CoNiGeSi (Pm, monoclinic)
functional: PBE
volume of the unit cell (Z = 2): 102.3 Å³

Fr₂Pb₂Ge₂O₇ (P3̄m1, trigonal)
functional: r2SCAN
volume of the unit cell: 271.7 Å³
number of atoms in the cell: 13

AgBiSTe (R3m)
functional: HSE06
volume of the unit cell (hexagonal axes, Z = 3): 308.8 Å³

4H-germanium carbide (P6₃mc, hexagonal)
functional: GFN1-xTB (tight binding)
volume of the unit cell: 99.40 Å³
number of formula units Z: 4
volume per atom: 12.42 Å³

MnTi2Se6 (C2/m)
functional: r2SCAN+rVV10
volume of the unit cell: 393.8 Å³
number of formula units Z: 2
volume per atom: 21.88 Å³

CoGaGe (P4/nmm, tetragonal)
functional: MACE-MPA-0 (machine-learned potential)
volume of the unit cell: 85.92 Å³
number of formula units Z: 2

CsLiWO₄ (cesium lithium tungstate) (I4̄, tetragonal)
functional: LDA
volume of the unit cell (14 atoms): 255.5 Å³

fergusonite LaNbO4 (C2/c)
functional: revPBE
volume of the unit cell (24 atoms): 354.7 Å³
volume per atom: 14.78 Å³

Co8Mn3AlGa4 (Pm-3m)
functional: PBEsol
volume of the unit cell (Z = 1): 179.6 Å³
volume per atom: 11.22 Å³

CsCl-type NiTi
functional: RPBE
volume of the unit cell (Z = 1): 28.22 Å³

Mg2Pd5Ag3Au2 (Cm)
functional: PBEsol
volume of the unit cell: 378.2 Å³
number of formula units Z: 2

InB₃Sb₄ (P4̄3m, cubic)
functional: PET-MAD-S 1.6 (machine-learned potential)
volume of the unit cell: 175.3 Å³
number of formula units Z: 1
volume per atom: 21.91 Å³

MnFeSn (Pnma, orthorhombic)
functional: HSE06
remark: doubtful
volume of the unit cell (Z = 4): 205.1 Å³

MoSeTe (Pmn2₁, orthorhombic)
functional: PBE+D3(BJ)
volume of the unit cell: 262.9 Å³
number of atoms in the cell: 12

ScHfAu (F4̄3m, cubic)
functional: PBE
volume of the unit cell (Z = 4): 283.8 Å³
volume per atom: 23.65 Å³

Al4ZrC4 (P-3m1)
functional: SevenNet-0 (machine-learned potential)
volume of the unit cell: 215.7 Å³
number of formula units Z: 2